Calculated properties

Formula	Space group	Theory	Result
As3SeS5I	No. 2	r²SCAN+D4	unit cell volume 568.6 Å³; number of atoms in the cell 20
NiGa	P6/mmm	r2SCAN meta-GGA	unit cell volume (Z = 3) 83.22 Å³
Cr2SiO5	No. 15	r²SCAN+U	unit cell volume (32 atoms) 295.7 Å³
fcc indium metal	-	DFT (PBEsol)	unit cell volume (4 atoms) 102.4 Å³
Fe6Ni3SiGe2	No. 44	PET-OMat-S (machine-learned potential)	unit cell volume (24 atoms) 279.7 Å³
Al3BP2As2	No. 25	DFT-LDA	unit cell volume (8 atoms) 150.0 Å³
C4H5N3Se	No. 2	r²SCAN+D3(BJ)	unit cell volume 282.4 Å³; number of atoms in the cell 26
HgB2Se2	No. 166	HSE06+D3	unit cell volume (hexagonal axes) 269.4 Å³; number of atoms in the cell 15
lead zirconium titanium oxide Pb3ZrTi2O9	No. 25	DFT (PBEsol)	unit cell volume 199.8 Å³; number of formula units Z 1
GaAl intermetallic	No. 166	MACE-MPA-0 (machine-learned potential)	unit cell volume (hexagonal axes, 6 atoms) 103.9 Å³
ZnGa12Al6 intermetallic	No. 148	r2SCAN meta-GGA	unit cell volume (hexagonal axes) 1013 Å³; number of atoms in the cell 57; volume per atom 17.78 Å³
VNi4Pd intermetallic	No. 216	r2SCAN meta-GGA	unit cell volume 279.4 Å³; number of formula units Z 4; volume per atom 11.64 Å³